HfPdNiAl in F4̄3m, cubic | TPSS | cell volume (16 atoms): 241.8 Å³
Ba₂Sn₂Bi in Cmmm, orthorhombic | r²SCAN+rVV10 | volume of the conventional unit cell: 361.8 Å³ | number of formula units Z: 2 | volume per atom: 36.18 Å³